r2SCAN+rVV10 run on SrZnSb2 (Pnma) finished: ε_2 at 0.5 eV excluding the intraband (Drude) term = 33, ε_2 at 0.75 eV excluding the intraband (Drude) term = 29, ε_2 at 1 eV excluding the intraband (Drude) term = 18, ε_2 at 1.25 eV excluding the intraband (Drude) term = 17, ε_2 at 1.5 eV excluding the intraband (Drude) term = 21, ε_2 at 2 eV excluding the intraband (Drude) term = 8.7
r²SCAN run on Ti2MnRh3 (P4/mmm) finished: G = 56.4 GPa, modulus of elasticity in tension = 154 GPa, lateral contraction ratio ν = 0.36, crystallographic density D_x = 8.72 g/cm³, modulus of hydrostatic compression = 190 GPa, universal anisotropy index A^U = 2.3
r²SCAN run on SrPd4Al6 (P-6m2) finished: mean atomic volume = 17.2 Å^3/atom
HSE run on Sr2CN2F2 (P-3m1), uniaxial strain ∥ [1-100]: -1% finished: average transverse strain = 0.287 %
vdW-DF2 run on Ni2Te (Cmcm) finished: density of electronic states g(E) within roughly 0.2 eV on either side of the Fermi level = 1.335 states/eV per atom
r²SCAN run on Cu2Ag5Zn4 (C2/m) finished: perceptual lightness L* = 91, colour parameter a* = -1, CIELAB b* = 11, chroma C* = 11
WC run on SrAl4O7 (C2/c), strontium-site hafnium, substitution level 1/4 (remark: doubtful: it includes the strain energy of another functional's geometry) finished: substitution energy E_sub = 4.97 eV
GGA-PBEsol run on MgCuGaSe3 (Cm) finished: formation energy from the elements = -0.68 eV per atom
r²SCAN run on tetragonal SrC2 (I4/mmm) finished: average QTAIM charge of Sr = 1.60 e, average QTAIM charge of C = -0.80 e
r2SCAN+rVV10 with HSE06 band edges run on Na2CaP2S6·8H2O (C2/c), oxygen-site fluorine, Wyckoff site 8f, x = 0.01, y = 0.04, z = 0.65, chemical potentials fixed by the decomposition phases finished: formation energy ΔE_f with the Fermi level at the center of the bandgap = 1.86 eV
r²SCAN run on Ga0.5Ta0.5O2 glass (remark: a learned potential made the glass) finished: static dielectric constant ε_0 = 13.668
HISS run on Y3Tl (Pm-3m) (remark: without LO-TO splitting) finished: ω_max(Γ) = 173 1/cm
r²SCAN run on MgCdSi2P4 (I-4) finished: rms thermal displacement of Mg atoms parallel to c at 298 K = 0.116 Å, √⟨u_⊥c²⟩ of Mg at 298 K = 0.100 Å, rms thermal displacement of Cd atoms parallel to c at 298 K = 0.115 Å, √⟨u_⊥c²⟩ of Cd at 298 K = 0.104 Å, rms thermal displacement of Si atoms parallel to c at 298 K = 0.081 Å, √⟨u_⊥c²⟩ of Si at 298 K = 0.082 Å
r2SCAN+rVV10 run on monoclinic MoTe2(001) on top of YSF(0001) finished: smallest cross-interface atomic separation = 3.18 Å, interfacial dipole shift = -0.505 eV
r²SCAN run on Ca5Ga6 (Cmmm) (remark: metallic, and in good metals electrons carry most of the heat) finished: bulk modulus divided by modulus of rigidity = 1.94, longitudinal sound velocity v_L = 4.02 km s⁻¹, sound velocity v_T (shear mode) = 2.22 km s⁻¹, average speed of sound = 2.48 km s⁻¹, Debye temperature T_D = 251 K, theoretical minimum κ_L = 0.55 W m-1 K-1
HSE run on C10H14O2 (P2_1) finished: calculated energy band gap = 4.89 eV